First-principles data

Q: What does r²SCAN give for HfFeGe$_{2}$ (No. 129)?
A: The nearest neighbours (Fe–Ge) is 2.50 Å, the nearest neighbours (Ge–Ge) is 2.63 Å and the nearest neighbours (Hf–Ge) is 2.77 Å.

Task: estimate the r²SCAN result for Pd$_{2}$AuBi$_{2}$ (No. 127).
Answer: mean Bader basin volume (Pd) 18.1 Å³, mean Bader basin volume (Au) 23.5 Å³ and mean Bader basin volume (Bi) 22.8 Å³

Task: estimate the r²SCAN result for rhombohedral chromium(III) selenide.
Answer: shear modulus 42 GPa and Young's modulus 104 GPa

Task: estimate the r2SCAN+rVV10 result for I-4 Ni3P(110) on P63/mmc Mg(0001).
Answer: work of separation 2.23 J/m², shortest distance across 2.44 Å and contact potential 1.01 eV

Task: estimate the HSE06 result for CaAg(CO$_{3}$)$_{2}$ (No. 15).
Answer: electronic permittivity 5.01, refractive index 2.24, birefringence 1.169, reflectance below the gap 0.146 and electronic polarisability 16.8 Å³ per formula unit

Q: What does PET-MAD-S 1.6 (machine-learned potential) give for V4Ta (R-3m)?
A: The shear modulus (Hill average) is 34.12 GPa, the Young's modulus (Hill average) is 95.11 GPa, the elastic constant C11 is 190.0 GPa, the elastic constant C12 is 123.1 GPa, the elastic constant C13 is 133.1 GPa and the elastic constant C33 is 186.7 GPa.

Task: estimate the r²SCAN result for Al$_{2}$BiSb (No. 122).
Answer: mean static permittivity 13.4, mean polar phonon 37 meV and mean phonon 23 meV

Q: What does r2SCAN+rVV10 with HSE06 band edges give for sulfur-site fluorine in Hf$_{2}$TiS$_{6}$ (No. 12) (Wyckoff site 4i, x = 0.37, y = 0, z = 0.98) (remark: further charges may be stable)?
A: The zero phonon line (hole capture at charge 0) is 0.95 eV, the relaxation energy (hole capture at charge 0) is 0.34 eV, the mean phonon energy (hole capture at charge 0) is 33 meV, the lower bound on the Huang Rhys factor (hole capture at charge 0) is 10.3, the classical barrier to nonradiative capture (hole capture at charge 0) is 0.27 eV and the emission peak if radiative (hole capture at charge 0) is 0.61 eV.

Q: What does r2SCAN with spin–orbit coupling give for Fe$_{2}$Co$_{5}$Pt$_{5}$ (No. 12)?
A: The magnetic anisotropy constant is 3.59 MJ/m³, the magnetic anisotropy energy is 0.51 meV per magnetic atom, the magnetic anisotropy field is 6.7 T, the magnetic hardness parameter is 1.58, the bound on the energy product is 361 kJ/m³ and the spin magnetisation is 1.35 T.

Q: What does r2SCAN with spin–orbit coupling give for SiP$_{2}$Se$_{6}$ (No. 146) (remark: The undoped crystal's own electrons and holes change the coefficient by 10 μV/K or more up to 10¹⁸ per cm³ at 900 K, and the second set's often at heavier doping and lower temperature too. Those values hang on the gap, and on giving electrons and holes the same relaxation time. r2SCAN usually makes a gap too narrow. HSE06 gives these bands a gap of 1.72 eV)?
A: The undoped Seebeck coefficient with scattering by density of states (900 K) is -664 μV/K.

Q: What does GGA-PBEsol give for a neutral As vacancy (next to 1 B) in AlB6P5As2 (Cm) (42-atom cell, from the pure elements) (remark: doubtful: a missing or small moment may come from starting with too little spin, or none)?
A: The formation energy is -1.1 eV.

Q: What does r²SCAN give for Ca2N2F (C2/c)?
A: The bulk modulus is 72 GPa.

Task: estimate the r2SCAN+rVV10 result for Rb4SnS4 (P-43n).
Answer: formation energy -1.2 eV/atom

Task: estimate the Meep, on r2SCAN with the gap of HSE06 result for Ba2HfTiO6 (P4mm).
Answer: efficiency of a flat lens's zone at 633 nm 33.6 %

Task: estimate the r2SCAN+rVV10 result for KF (100)/TlCl (110), fit 2.
Answer: work of separation 0.370 J/m², shortest distance across 2.85 Å and interface dipole -0.943 eV

Task: estimate the optB86b-vdW result for NaVSi$_{2}$O$_{6}$ pyroxene.
Answer: formation energy -2.7 eV/atom